Simulation summary

r2SCAN+rVV10 run on Cs₂OsCl₆ (Fm3̄m), 189Os Mössbauer spectrum finished: isomer shift against a source of ¹⁸⁹Ir (Os) = 0.97 mm/s
r2SCAN run on TlOs(SO₄)₂ (C2/m), 189Os Mössbauer spectrum finished: isomer shift against a source of ¹⁸⁹Ir (Os) = 2.65 mm/s
r2SCAN run on ZrOsP (Pnma), 189Os Mössbauer spectrum finished: isomer shift against a source of ¹⁸⁹Ir (Os) = 0.57 mm/s
r2SCAN run on Sr₂HgOsO₆ (R3), 189Os Mössbauer spectrum finished: isomer shift against a source of ¹⁸⁹Ir (Os) = -1.11 mm/s
r2SCAN run on Na₂MnOsO₆ (I4/m), 189Os Mössbauer spectrum finished: isomer shift against a source of ¹⁸⁹Ir (Os) = -1.68 mm/s